First-principles data

According to SevenNet-l3i5+D3(BJ) (machine-learned potential), Hf₂Ti₃O₁₀ (R-3m) has a volume of the conventional unit cell (hexagonal axes) of 443.6 Å³, a number of formula units Z of 3 and a volume per atom of 9.857 Å³.
According to DFT-r2SCAN, Nb₄Mo₃Pt (Pmmm) has a volume of the conventional unit cell of 133.5 Å³ and a number of atoms in the cell of 8.
According to CHGNet 0.3.0 (machine-learned potential), zincblende BSb has a volume of the conventional unit cell (Z = 4) of 146.8 Å³.
According to PET-OMAD-S (machine-learned potential), BaCuZn₂ (R-3m) has a volume of the conventional unit cell (hexagonal axes) of 271.3 Å³ and a number of atoms in the cell of 12.
According to DFT-r2SCAN, MgPtO3 (R3c) has a volume of the conventional unit cell (hexagonal axes) of 315.0 Å³, a number of atoms in the cell of 30 and a volume per atom of 10.50 Å³.
According to r2SCAN+U+rVV10, BiCuNi2O6 (Pnnm) has a volume of the conventional unit cell of 436.4 Å³ and a number of formula units Z of 4.
According to DFT-PBEsol, CrGaF₅ (Immm) has a volume of the conventional unit cell of 179.6 Å³ and a number of atoms in the cell of 14.
At the SevenNet-l3i5 (machine-learned potential) level, ordered Ge₀.₃₇₅Sn₀.₂₅Si₀.₃₇₅ (Cm) shows a volume of the conventional unit cell of 400.3 Å³, a number of atoms in the cell of 16 and a volume per atom of 25.02 Å³.
According to DFT (LDA), HfNbN2 (P-6m2) has a volume of the conventional unit cell of 43.43 Å³ and a number of formula units Z of 1.
At the DFT-r2SCAN level, TiNi₁₄Al (P4/mmm) shows a volume of the conventional unit cell of 173.8 Å³ and a number of atoms in the cell of 16.
According to DFT-PBE, TaVRe (Imma) has a volume of the conventional unit cell of 190.3 Å³ and a number of atoms in the cell of 12.
At the r2SCAN+U level, NaCoCrF₆ (P-31c) shows a volume of the conventional unit cell of 227.0 Å³, a number of formula units Z of 2 and a volume per atom of 12.61 Å³.
At the DFT-HSE06 level, Bi₃GaO (Pm-3m) shows a volume of the conventional unit cell of 121.0 Å³ and a number of formula units Z of 1.
At the TM level, trigonal BaSi2 (P-3m1) shows a volume of the conventional unit cell (3 atoms) of 73.21 Å³ and a volume per atom of 24.40 Å³.
At the LDA+U level, 2H-AgCoO2 (P63/mmc) shows a volume of the conventional unit cell (8 atoms) of 82.31 Å³.
At the DFT-r2SCAN level, Mg₃HgZn₂Te₆ (P3m1) shows a volume of the conventional unit cell (12 atoms) of 387.7 Å³ and a volume per atom of 32.31 Å³.
At the PET-OMAD-S+D3(BJ) (machine-learned potential) level, ordered InAs₀.₅P₀.₅ (P3m1) shows a volume of the conventional unit cell of 104.0 Å³, a number of atoms in the cell of 4 and a volume per atom of 25.99 Å³.
At the DFT-HSE06 level, Tl₂At₃ (I4₁/amd) shows a volume of the conventional unit cell of 855.4 Å³ and a number of atoms in the cell of 20.
According to DFT-PBEsol, Cd3PbS4 (Pm-3m) has a volume of the conventional unit cell (Z = 1) of 169.6 Å³ and a volume per atom of 21.19 Å³.
At the DFT-r2SCAN level, ZnInON (Pmc2₁) shows a volume of the conventional unit cell (8 atoms) of 110.6 Å³.
According to SevenNet-l3i5 (machine-learned potential), TaNbS5 (Pmn21) (remark: doubtful: it relaxed to a cell whose proportions differ from the given one's by over 8%) has a volume of the conventional unit cell (Z = 2) of 468.0 Å³ and a volume per atom of 33.43 Å³.
At the r2SCAN+U level, MnF₄ (Pna2₁) shows a volume of the conventional unit cell (20 atoms) of 227.2 Å³.
At the DFT-PBE level, Nd₂Cr₃Co (Cmcm) shows a volume of the conventional unit cell of 447.8 Å³ and a number of formula units Z of 4.
At the r2SCAN+D4 level, monoclinic NbTe₂ (C2/m) shows a volume of the conventional unit cell (Z = 6) of 484.7 Å³ and a volume per atom of 26.93 Å³.